First-principles data

At the HSE06 level, orthorhombic lithium lanthanum palladium oxide LiLa₄PdO₈ (Cmmm) shows a highest Pd on-site moment magnitude within atom-centered spheres of 0.47 Bohr magnetons. According to r²SCAN+rVV10, NdTeCl (P4/nmm) has a band center ε_3p − E_VBM of occupied Cl states of -4.60 eV. At the r²SCAN+rVV10 level, PtGeS4 (C2/m) shows a compression modulus of 47 GPa. At the PBEsol level, AgHg2AlS4 (I-42m) shows an E_form of -0.46 eV per atom. According to r²SCAN+rVV10, monoclinic bismuth molybdenum sulfide BiMoS (C2/m) has a compression modulus of 62 GPa. At the MS0 level, Mg3Cd3Pt4Au2 (I4/mmm) shows a density of states N(E) averaged over approximately E_F ± 0.4 eV of 0.277 states/eV per atom. At the r²SCAN+rVV10 with HSE06 band edges level, an antimony-site vacancy (V(Sb)) in monoclinic potassium antimonide KSb (P2₁/c) (4e (0.32, 0.6, 0.29)) (remark: further charges may be stable) shows a PL band width W(300 K) for hole capture by the -1 state of 0.24 eV. At the r2SCAN level, tetragonal intermetallic TiCuSn (I4/mmm) shows a Ti 3d contribution to N(E_F) in states per eV per Ti atom of 0.88, a Cu 3d contribution to N(E_F) in states per eV per Cu atom of 0.082, a Sn 5s contribution to N(E_F) in states per eV per Sn atom of 0.009 and a Sn 5p contribution to N(E_F) in states per eV per Sn atom of 0.11. At the r2SCAN level, orthorhombic intermetallic Zn₃Ga₂Al₃ (Cmcm) shows an E_form of 0.10 eV per atom. According to G0W0 and the Bethe-Salpeter equation, for the lowest exciton, which may be dark or indirect, triclinic thallium tantalum sulfide Tl₄Ta₂S₁₁ (P-1) (geometry from r2SCAN plus rVV10 nonlocal correlation) has a computed opt. band gap of 2.13 eV. At the r2SCAN level, hexagonal intermetallic Zr₃PdPt₂Zn₃ (P-62m) shows a Pd NQCC (absolute value) of 46.9 MHz, a position of the highest-frequency peak in the palladium NQR spectrum of 14.1 MHz, an EFG tensor eigenvalue V_zz for Zn of 1.50 ×10²¹ V/m², a (V_xx − V_yy)/V_zz at the Zn site of 0.70, a Zn NQCC (absolute value) of 4.43 MHz and a position of the highest-frequency peak in the zinc NQR spectrum of 1.23 MHz. At the an optimally tuned hybrid (PBE-based, with a spin-orbit correction) level, tetragonal cesium strontium phosphide CsSrP (P4/nmm) shows a computed direct–fundamental bandgap difference (optimally tuned hybrid functional) of 0.17 eV. According to r2SCAN, the orthorhombic Cu₂AsS₃(110) surface (Cmc2₁) has a work function φ of 5.58 eV. According to r2SCAN, BaCoRuAs2 (I-4m2) has a reflectance at 450 nm of 36 %, a reflectance at 550 nm of 42 %, a reflectance at 633 nm of 45 % and a reflectance at 650 nm of 45 %. According to HSE06, monoclinic mercury cadmium zinc arsenide HgCd₂ZnAs₄ (P2₁) has a volume per atom of 23.1 A^3/atom. According to r²SCAN+rVV10, cubic ordered Mg₀.₂₅Cd₀.₇₅Se (P-43m) has a mass density of 5.06 g cm⁻³, a formation energy ΔE_cp relative to the most competing phases of 8 meV atom⁻¹ and a cohesive energy of the solid of 2.98 eV per atom. According to r2SCAN, monoclinic tantalum vanadium carbide TaV₅C₄ (C2/m) has a volume per atom of 10.8 A^3/atom. At the r2SCAN level, hexagonal intermetallic ZrPdZn (P-62m) shows a mean Bader basin volume V_Bader of Zr of 14.5 Å^3, a mean Bader basin volume V_Bader of Pd of 21.6 Å^3 and a mean Bader basin volume V_Bader of Zn of 15.6 Å^3. At the r2SCAN level, monoclinic strontium molybdenum oxide Sr₂MoO₅ (C2/m) shows a minimum molybdenum–oxygen bond distance d_min of 1.76 Å and a minimum strontium–oxygen bond distance d_min of 2.31 Å. At the r2SCAN level, cubic nickel aluminum selenide Ni₅AlSe₈ (F-43m) shows a magnetic moment of 0.21 Bohr magnetons per atom. According to r2SCAN, trigonal Sn₂Ti₄BN (P-3m1) has a Ti 3d contribution to N(E_F) in states per eV per Ti atom of 0.72, a Sn 5s contribution to N(E_F) in states per eV per Sn atom of 0.024, a Sn 5p contribution to N(E_F) in states per eV per Sn atom of 0.20, a B 2p contribution to N(E_F) in states per eV per B atom of 0.049 and a N 2p contribution to N(E_F) in states per eV per N atom of 0.054. At the r²SCAN+rVV10 level, C2H3O3PPb (R-3) shows an average electron effective mass of 9.30 m_0. At the r2SCAN level, Cu2Au7 (P-31m) (remark: metallic, and in good metals electrons carry most of the heat) shows a Pugh ratio (K/G) of 6.24, a P-wave velocity V_P of 3.30 km s⁻¹, a speed of sound (transverse waves) of 1.20 km s⁻¹, an average sound velocity of 1.36 km s⁻¹, a Debye temp. of 160 K and a glass limit of κ_lat of 0.49 W m⁻¹ K⁻¹. At the r²SCAN+rVV10 level, tetragonal ZnSnP₂ (110) with a hexagonal Mo₂GaC (0001) overlayer (remark: this method failed a lab check: work of separation) shows a work of separation of 3.39 J/m².